BPBr6 [Pnma] / r2SCAN+rVV10 shifted to the HSE06 gap / refractive index n$_{a}$ at 589 nm: 2.04 / refractive index along the b axis at 589 nm: 2.06 / n (E ∥ c, λ = 589 nm): 1.93
Sr$_{4}$Sb$_{2}$S [Cmce] / r2SCAN+rVV10 shifted to the HSE06 gap / refractive index n$_{a}$ at 589 nm: 3.87 / refractive index along the b axis at 589 nm: 3.47 / n (E ∥ c, λ = 589 nm): 4.19
TiCl$_{4}$·5H$_{2}$O [C2/c] / r2SCAN+rVV10 shifted to the HSE06 gap / refractive index along the b axis at 589 nm: 1.77 / refractive index at 51° from [001] at a wavelength of 589 nm: 1.80 / refractive index for 589 nm light polarised at an angle of 35° to the a-axis: 1.88
C$_{14}$H$_{12}$F$_{12}$I$_{2}$N$_{2}$ [P$\bar{1}$] / r2SCAN+rVV10 shifted to the HSE06 gap / refractive index for 589 nm light polarised at an angle of 46° to the a-axis: 1.56 / index of refraction at 34° to the b-axis for a wavelength of 589 nm: 1.58 / refractive index at 36° from [001] at a wavelength of 589 nm: 1.79
C$_{14}$H$_{9}$ClN$_{2}$O$_{2}$S [P$\bar{1}$] / r2SCAN+rVV10 shifted to the HSE06 gap / index of refraction at 20° to the b-axis for a wavelength of 589 nm: 1.59 / refractive index for 589 nm light polarised at an angle of 29° to the a-axis: 2.10 / refractive index at 27° from [001] at a wavelength of 589 nm: 2.48
Sr3NpO6 [R-3] / r2SCAN shifted to the HSE06 gap / refractive index for 589 nm light polarised normal to the c axis: 1.88 / n (E ∥ c, λ = 589 nm): 1.86
technetium(III) bromide [Pmmn] / r2SCAN+rVV10 shifted to the HSE06 gap / refractive index n$_{a}$ at 589 nm: 2.15 / refractive index along the b axis at 589 nm: 2.39 / n (E ∥ c, λ = 589 nm): 2.57
CsGdSe$_{2}$O$_{8}$ [P$\bar{3}$] / r2SCAN shifted to the HSE06 gap / refractive index for 589 nm light polarised normal to the c axis: 1.63 / n (E ∥ c, λ = 589 nm): 1.65
barium indium rhodium oxide Ba$_{3}$InRhO$_{6}$ [R$\bar{3}$c] / r2SCAN shifted to the HSE06 gap / refractive index for 589 nm light polarised normal to the c axis: 2.15 / n (E ∥ c, λ = 589 nm): 2.30
strontium platinum oxide Sr$_{2}$PtO$_{4}$ [Cmce] / r2SCAN shifted to the HSE06 gap / refractive index n$_{a}$ at 589 nm: 3.20 / refractive index along the b axis at 589 nm: 2.28 / n (E ∥ c, λ = 589 nm): 3.47
YBaBSe$_{4}$ [P2$_{1}$/m] / r2SCAN+rVV10 shifted to the HSE06 gap / refractive index at 53° from [001] at a wavelength of 589 nm: 2.62 / refractive index along the b axis at 589 nm: 2.66 / refractive index for 589 nm light polarised at an angle of 34° to the a-axis: 2.71
C$_{22}$H$_{15}$ClN$_{2}$ [P$\bar{1}$] / r2SCAN+rVV10 shifted to the HSE06 gap / refractive index at 40° from [001] at a wavelength of 589 nm: 1.77 / refractive index for 589 nm light polarised at an angle of 50° to the a-axis: 2.03 / index of refraction at 39° to the b-axis for a wavelength of 589 nm: 2.10
C$_{12}$H$_{14}$Cl$_{2}$N$_{4}$Pd$_{2}$ [P2$_{1}$/c] / r2SCAN+rVV10 shifted to the HSE06 gap / refractive index at 38° from [001] at a wavelength of 589 nm: 2.01 / refractive index along the b axis at 589 nm: 2.45 / refractive index for 589 nm light polarised at an angle of 43° to the a-axis: 3.70
strontium magnesium phosphide Sr$_{2}$MgP$_{2}$ [Cmc2$_{1}$] / r2SCAN+rVV10 shifted to the HSE06 gap / refractive index n$_{a}$ at 589 nm: 3.00 / refractive index along the b axis at 589 nm: 2.93 / n (E ∥ c, λ = 589 nm): 3.01
β-NaFeO2-type lithium selenogallate / r2SCAN shifted to the HSE06 gap / refractive index n$_{a}$ at 589 nm: 2.45 / refractive index along the b axis at 589 nm: 2.42 / n (E ∥ c, λ = 589 nm): 2.45
lead copper chloride Pb$_{2}$Cu$_{2}$Cl$_{7}$ [C2/m] / r2SCAN+rVV10 shifted to the HSE06 gap / refractive index for 589 nm light polarised at an angle of 11° to the a-axis: 0.01 / refractive index at 20° from [001] at a wavelength of 589 nm: 1.96 / refractive index along the b axis at 589 nm: 1.97